Crystal & Functional & Remark & Result \\
\hline
NbRu (101) (P4/mmm) on W$_{2}$C (101) (Pbcn) & r²SCAN+rVV10 & - & W$_{sep}$ 4.81 J m⁻²; minimum atom–atom distance between film and substrate 2.10 Å; contact potential difference -0.0725 eV \\
LiCl (100) (Fm$\bar{3}$m) on ZnP$_{2}$ (001) (P4$_{3}$2$_{1}$2) & r²SCAN+rVV10 & - & W$_{sep}$ 0.289 J m⁻²; minimum atom–atom distance between film and substrate 2.80 Å; interfacial dipole -0.316 eV \\
LaAlO$_{3}$ (10$\bar{1}$4) (R$\bar{3}$c) on GeSe (001) (Pnma) & r²SCAN+rVV10 & - & W$_{sep}$ 0.743 J m⁻²; minimum atom–atom distance between film and substrate 1.85 Å; interfacial dipole -0.106 eV \\
Co(0001) on Ti-ended PbTiO3(100) (tetragonal perovskite structure) & r²SCAN+rVV10 & this method failed a lab check: a work of adhesion's change between two substrates & W$_{sep}$ 1.70 J m⁻²; work of adhesion W$_{ad}$ (at most 2γ_metal) 1.70 J m⁻²; Young's contact angle 110 degrees \\
ScN (100) (Fm$\bar{3}$m) on HfSe$_{3}$ (001) (P2$_{1}$/m) & r²SCAN+rVV10 & - & W$_{sep}$ 0.60 J m⁻²; minimum atom–atom distance between film and substrate 3.05 Å; interfacial dipole -1.48 eV \\
Si$_{2}$N$_{2}$O (110) (Cmc2$_{1}$) on SbI$_{3}$ (01$\bar{1}$2) (R$\bar{3}$) & r²SCAN+rVV10 & - & W$_{sep}$ 0.642 J m⁻²; minimum atom–atom distance between film and substrate 2.05 Å; interfacial dipole 0.617 eV \\
P4/nmm CaHCl(001) on I4/m Ba2CaWO6(110) & r²SCAN+rVV10 & - & W$_{sep}$ 0.288 J m⁻²; minimum atom–atom distance between film and substrate 3.08 Å; interfacial dipole 0.104 eV \\
Ir (111) (Fm$\bar{3}$m) on Pa (110) (I4/mmm) & r²SCAN+rVV10 & - & W$_{sep}$ 5.68 J m⁻²; minimum atom–atom distance between film and substrate 2.59 Å; contact potential difference 1.93 eV \\
I4/mmm In(101) on Pnma CoB(210), fit 2 & r²SCAN+rVV10 & - & W$_{sep}$ 2.18 J m⁻²; minimum atom–atom distance between film and substrate 2.38 Å; contact potential difference -1.38 eV \\
K$_{2}$O (111) (Fm$\bar{3}$m) on SrMoO$_{4}$ (001) (I4$_{1}$/a) & r²SCAN+rVV10 & - & W$_{sep}$ 0.306 J m⁻²; minimum atom–atom distance between film and substrate 2.65 Å; interfacial dipole -1.37 eV \\
P-3m1 La2O3(0001) on P63/mmc MoTe2(0001) & r²SCAN+rVV10 & - & W$_{sep}$ 0.406 J m⁻²; minimum atom–atom distance between film and substrate 3.44 Å; interfacial dipole -0.130 eV \\
AlF$_{3}$ (10$\bar{1}$4) (R$\bar{3}$c) on AlP (110) (F$\bar{4}$3m) & r²SCAN+rVV10 & - & W$_{sep}$ 1.00 J m⁻²; minimum atom–atom distance between film and substrate 1.85 Å; interfacial dipole 0.98 eV \\
Cu$_{3}$Au (111) coating on ZnO (10$\bar{1}$0) & r²SCAN+rVV10 & this method failed a lab check: a work of adhesion's change between two substrates & W$_{sep}$ 1.49 J m⁻²; work of adhesion W$_{ad}$ (at most 2γ_metal) 1.49 J m⁻²; Young's contact angle 95 degrees \\
Fm-3m CaF2(111) on P63/mmc MoTe2(0001) & r²SCAN+rVV10 & - & W$_{sep}$ 0.260 J m⁻²; minimum atom–atom distance between film and substrate 3.19 Å; interfacial dipole 0.0914 eV \\
CaMg$_{2}$N$_{2}$ (0001) (P$\bar{3}$m1) on MoO$_{3}$ (100) (Pnma) & r²SCAN+rVV10 & - & W$_{sep}$ 1.11 J m⁻²; minimum atom–atom distance between film and substrate 2.05 Å; interfacial dipole -3.15 eV \\
CsF (100) (Fm$\bar{3}$m) on Pb$_{2}$ZrTiO$_{6}$ (110) (I4mm) [perovskite (100)] & r²SCAN+rVV10 & - & W$_{sep}$ 1.58 J m⁻²; minimum atom–atom distance between film and substrate 2.08 Å; interfacial dipole -2.06 eV \\